DFT results

Calculations on p-type conduction in AgGeInS₄ (I-4, #82) with r2SCAN+SOC yield an absolute Seebeck coefficient S(T = 600 K) at doping level N = 1e+18 cm⁻³ of 794 μV K⁻¹, an absolute Seebeck coefficient S(T = 600 K) at doping level N = 1e+19 cm⁻³ of 595 μV K⁻¹, an absolute Seebeck coefficient S(T = 600 K) at doping level N = 1e+20 cm⁻³ of 397 μV K⁻¹ and an absolute Seebeck coefficient S(T = 600 K) at doping level N = 1e+21 cm⁻³ of 202 μV K⁻¹.
Calculations on electrons in BiCuP2Se6 (R-3) with HSE06+SOC yield an absolute Seebeck coefficient S(T = 600 K) at doping level N = 1e+18 cm⁻³ of -607 μV K⁻¹, an absolute Seebeck coefficient S(T = 600 K) at doping level N = 1e+19 cm⁻³ of -411 μV K⁻¹, an absolute Seebeck coefficient S(T = 600 K) at doping level N = 1e+20 cm⁻³ of -229 μV K⁻¹ and an absolute Seebeck coefficient S(T = 600 K) at doping level N = 1e+21 cm⁻³ of -63 μV K⁻¹.
With r2SCAN+SOC, we obtain for p-type conduction in O₉Sc₄Sr₃ (R3, #146) (remark: The holes are so heavy that they may hop rather than move in bands, which the calculation assumes) an absolute Seebeck coefficient S(T = 600 K) at doping level N = 1e+18 cm⁻³ of 850 μV K⁻¹, an absolute Seebeck coefficient S(T = 600 K) at doping level N = 1e+19 cm⁻³ of 652 μV K⁻¹, an absolute Seebeck coefficient S(T = 600 K) at doping level N = 1e+20 cm⁻³ of 454 μV K⁻¹ and an absolute Seebeck coefficient S(T = 600 K) at doping level N = 1e+21 cm⁻³ of 258 μV K⁻¹.
With HSE06+SOC, we obtain for p-type conduction in In₂SiTe (I-42d, #122) an absolute Seebeck coefficient S(T = 600 K) at doping level N = 1e+18 cm⁻³ of 536 μV K⁻¹, an absolute Seebeck coefficient S(T = 600 K) at doping level N = 1e+19 cm⁻³ of 344 μV K⁻¹, an absolute Seebeck coefficient S(T = 600 K) at doping level N = 1e+20 cm⁻³ of 178 μV K⁻¹ and an absolute Seebeck coefficient S(T = 600 K) at doping level N = 1e+21 cm⁻³ of 69 μV K⁻¹.
With HSE06+SOC, we obtain for electron transport in F₂H₄N₂Sn (C2/m, #12) an absolute Seebeck coefficient S(T = 600 K) at doping level N = 1e+18 cm⁻³ of -475 μV K⁻¹, an absolute Seebeck coefficient S(T = 600 K) at doping level N = 1e+19 cm⁻³ of -280 μV K⁻¹ and an absolute Seebeck coefficient S(T = 600 K) at doping level N = 1e+20 cm⁻³ of -111 μV K⁻¹.
With r2SCAN+SOC, we obtain for p-type conduction in tetragonal double perovskite barium holmium tantalate an absolute Seebeck coefficient S(T = 600 K) at doping level N = 1e+18 cm⁻³ of 841 μV K⁻¹, an absolute Seebeck coefficient S(T = 600 K) at doping level N = 1e+19 cm⁻³ of 643 μV K⁻¹, an absolute Seebeck coefficient S(T = 600 K) at doping level N = 1e+20 cm⁻³ of 444 μV K⁻¹ and an absolute Seebeck coefficient S(T = 600 K) at doping level N = 1e+21 cm⁻³ of 247 μV K⁻¹.
With r2SCAN+SOC, we obtain for holes in SrP2O6 (P21/c) (remark: The holes are so heavy that they may hop rather than move in bands, which the calculation assumes) an absolute Seebeck coefficient S(T = 600 K) at doping level N = 1e+18 cm⁻³ of 804 μV K⁻¹, an absolute Seebeck coefficient S(T = 600 K) at doping level N = 1e+19 cm⁻³ of 605 μV K⁻¹, an absolute Seebeck coefficient S(T = 600 K) at doping level N = 1e+20 cm⁻³ of 407 μV K⁻¹ and an absolute Seebeck coefficient S(T = 600 K) at doping level N = 1e+21 cm⁻³ of 208 μV K⁻¹.
With HSE06+SOC, we obtain for p-type conduction in GePdS₂Se (C2/m, #12) an absolute Seebeck coefficient S(T = 600 K) at doping level N = 1e+18 cm⁻³ of 601 μV K⁻¹, an absolute Seebeck coefficient S(T = 600 K) at doping level N = 1e+19 cm⁻³ of 403 μV K⁻¹, an absolute Seebeck coefficient S(T = 600 K) at doping level N = 1e+20 cm⁻³ of 213 μV K⁻¹ and an absolute Seebeck coefficient S(T = 600 K) at doping level N = 1e+21 cm⁻³ of 83 μV K⁻¹.